Simulation summary

lithium manganese oxide (Li2Mn3O7) (#12) by r2SCAN+U → formation energy -1.98 eV per atom
ZrGeC2 (P3m1) by r2SCAN+rVV10 (remark: doubtful: it includes the strain energy of another functional's geometry) → formation energy 0.13 eV per atom
Zn3B7O13Cl (R3c) by r2SCAN+rVV10 → formation energy -2.40 eV per atom
lithium silver telluride (LiAgTe) (#62) by r2SCAN → formation energy -0.62 eV per atom
strontium lead telluride (Sr3PbTe4) (#123) by r2SCAN+rVV10 → formation energy -1.64 eV per atom
U-Pd-Ga compound U3Pd2Ga9 (#71), no spin by r2SCAN → formation energy -0.21 eV per atom
GdC2 (I4/mmm) by r2SCAN → formation energy -0.31 eV per atom; vs measured: formation enthalpy = -25 kcal/mol (298 K)
Ac2CuGa (Fm-3m) by PBEsol → formation energy -0.24 eV per atom
zirconium arsenide (Zr2As) (#194) by r2SCAN → formation energy -0.73 eV per atom
tetragonal perovskite strontium tantalum oxynitride by HSE06 → formation energy -2.44 eV per atom
CGeMo2 (#187) by LDA → formation energy -0.06 eV per atom
Ba4Cl5F3 (#215) by LDA → formation energy -3.12 eV per atom
chalcopyrite-type LiN2P by PET-MAD-S 1.6 (machine-learned potential) → formation energy -0.99 eV per atom
2H-LiS2Ta by r2SCAN → formation energy -1.41 eV per atom
lithium manganese sulfide (Li2MnS3) (#12) by PBE → formation energy -0.95 eV per atom
Hg-Sn compound HgSn5 (#191) by r2SCAN → formation energy 0.19 eV per atom
BC3Y (#55) by PBE → formation energy -0.27 eV per atom
ClNbSb (#156) by vdW-DF2 → formation energy -0.48 eV per atom
Na-Tl-Sn compound NaTl2Sn (#139) by r2SCAN → formation energy -0.09 eV per atom
barium silver sulfide (BaAg2S2) (#164) by r2SCAN → formation energy -1.05 eV per atom
manganese vanadium oxide (MnVO4) (#12) by r2SCAN+U+rVV10 → formation energy -2.15 eV per atom
copper beryllium gallium telluride (CuBeGaTe3) (#20) by HSE06 → formation energy -0.43 eV per atom
copper niobium selenide (CuNb3Se6) (#182) by r2SCAN+rVV10 → formation energy -0.91 eV per atom
yttrium copper silicide (YCu2Si2) (#139) by r2SCAN → formation energy -0.64 eV per atom
cesium niobium molybdenum oxide (CsNbMoO6) (#46) by r2SCAN → formation energy -2.54 eV per atom
Y-Pd-Be compound YPd5Be2 (#139) by r2SCAN → formation energy -0.72 eV per atom
rubidium magnesium scandium fluoride (RbMgScF6) (#216) by r2SCAN → formation energy -3.85 eV per atom
BRbSe3 (#14) by r2SCAN+rVV10 → formation energy -0.67 eV per atom
BaSrPt2 (Pmma) by PBEsol → formation energy -0.74 eV per atom
Na3TlF6 (P-3c1) by r2SCAN → formation energy -2.60 eV per atom
magnesium niobium oxide (Mg3Nb6O11) (#164) by r2SCAN → formation energy -2.68 eV per atom
AsB2Bi (#115) by rSCAN → formation energy 0.47 eV per atom